In3Se4 (space group No. 166) / HSE06+D3(BJ) / cell volume (hexagonal axes, Z = 3) 505.0 Å³
PtIr (space group No. 166) / LDA / cell volume (hexagonal axes, 6 atoms) 86.42 Å³
In2Ba3As4 (space group No. 12) / r²SCAN / cell volume 575.4 Å³ / number of atoms in the cell 18
VI2 (space group No. 60) / r²SCAN / cell volume (Z = 4) 379.3 Å³
Cd2Be2SeTe3 (space group No. 42) / PBEsol / cell volume 838.8 Å³ / number of formula units Z 4 / volume per atom 26.21 Å³
Ga5PAs2Sb2 (space group No. 160) / PBEsol / cell volume (hexagonal axes) 733.4 Å³ / number of formula units Z 3
MgGa2H8 (space group P-3m1) / LDA / cell volume (Z = 1) 127.8 Å³ / volume per atom 11.62 Å³
GaB2Sb3 (space group No. 44) / MACE-MPA-0 (machine-learned potential) / cell volume (12 atoms) 257.9 Å³
SiGe3O8 (space group No. 5) / r²SCAN / cell volume 348.4 Å³ / number of formula units Z 2
AlSe (space group No. 166) / HSE06+D3 / cell volume (hexagonal axes) 305.7 Å³ / number of atoms in the cell 12
PtRhMo2 (space group No. 47) / PBEsol / cell volume 58.29 Å³ / number of atoms in the cell 4 / volume per atom 14.57 Å³
Ge3Si2 (space group No. 44) / HISS / cell volume (20 atoms) 426.3 Å³